Computed values

Calculations on InGaSe₂ (space group I4cm) with rev-vdW-DF2 yield a volume of the conventional unit cell (16 atoms) of 414.2 Å³.

With rigid-ion Morse (force field), we obtain for Si₂GeO₆ (space group C2) a cell volume (Z = 2) of 247.3 Å³.

With r2SCANh, we obtain for perovskite FeTiO₃ (space group Pnma) a volume of the unit cell of 197.0 Å³ and a number of atoms in the cell of 20.

Calculations on Pb₂TiO₄ (space group I4/mmm) with HSE06 yield a unit cell volume (Z = 2) of 195.5 Å³ and a volume per atom of 13.97 Å³.

With LDA, we obtain for SiSn (space group Fm3̄m) a unit cell volume (8 atoms) of 169.5 Å³ and a volume per atom of 21.19 Å³.

With r2SCAN, we obtain for HfN (space group Pm3̄m) a unit cell volume (Z = 3) of 85.68 Å³ and a volume per atom of 14.28 Å³.

With RPBE, we obtain for Cd4AlVO8 (space group P2/m) a cell volume V of 173.3 Å³, a number of formula units Z of 1 and a volume per atom of 12.38 Å³.

Calculations on Mg2InGa (space group F222) with PBEsol yield a unit cell volume (16 atoms) of 331.3 Å³.

With PBEsol, we obtain for Ga₅InN₆ (space group P2/m) a cell volume V of 119.6 Å³ and a number of formula units Z of 1.

Calculations on Ga₄Al₃InAs₆P₂ (space group Cm) with GFN1-xTB (tight binding) yield a volume of the conventional unit cell (32 atoms) of 734.1 Å³.

Calculations on Cs₃Pd₆S₈ (space group Amm2) with r2SCAN yield a cell volume V of 963.9 Å³ and a number of formula units Z of 2.

Calculations on ScRuP (space group P-62m) with PET-OMat-S (machine-learned potential) yield a unit cell volume (9 atoms) of 135.3 Å³.